formula & symmetry & method & result \\
\hline
Mg$_4$Ag$_4$SbAs$_3$ & P$\bar{4}$3m, No. 215 & GGA-PBEsol & elastic Debye temperature θ$_D$ 201.3 K \\
Hf$_4$PdAl & I422, No. 97 & PBEsol with the coupling to phonons & γ 33.31 mJ/(mol K²) \\